formula	space group	functional	result
tetragonal La4Ni8AgAuSb6	I-42m, No. 121	MACE-MPA-0 (machine-learned potential)	unit cell volume (Z = 2) 802.8 Å³; volume per atom 20.07 Å³
monoclinic Ba4SbI5	C2/m, No. 12	r²SCAN	cell volume (Z = 2) 1037 Å³
monoclinic V2O3F4	C2/c, No. 15	r2SCAN+U	unit-cell volume 452.5 Å³; number of atoms in the cell 36
rhombohedral NaFe3O6	R3, No. 146	r²SCAN	volume of the conventional unit cell (hexagonal axes) 300.3 Å³; number of formula units Z 3
monoclinic InClBr2	C2, No. 5	rVV10	unit cell volume (Z = 4) 481.9 Å³
scheelite-type LuAsO4	-	r2SCAN+rVV10	unit-cell volume (24 atoms) 266.2 Å³; volume per atom 11.09 Å³
B3 BeTe	-	r²SCAN	volume of the conventional unit cell (Z = 4) 181.2 Å³; volume per atom 22.65 Å³
orthorhombic Y4AgGa3	Amm2, No. 38	r²SCAN	cell volume V (16 atoms) 386.1 Å³; volume per atom 24.13 Å³
rhombohedral In3AlBi4	R3m, No. 160	r2SCAN+SOC	unit cell volume (hexagonal axes) 895.6 Å³; number of formula units Z 3
orthorhombic Ca3SiO	Imma, No. 74	r2SCAN+D3(BJ)	volume of the conventional unit cell (20 atoms) 407.5 Å³
NiSeCl	Pmmn	r2SCAN+rVV10	unit-cell volume (Z = 2) 115.0 Å³
fcc Al	-	optB88-vdW	unit cell volume 66.97 Å³; number of atoms in the cell 4
A15 Nb3Sn	-	GGA-PBEsol	unit cell volume (8 atoms) 145.2 Å³
Sn4SPoTe2	Fmm2	PET-MAD-S 1.6 (machine-learned potential)	unit-cell volume 1048 Å³; number of atoms in the cell 32
monoclinic HfTi3Ge2Si6	P2, No. 3	GGA-PBE	cell volume (12 atoms) 182.3 Å³
hexagonal LuZnSn	P6_3/mmc, No. 194	GGA-PBEsol	conventional cell volume (6 atoms) 123.9 Å³; volume per atom 20.64 Å³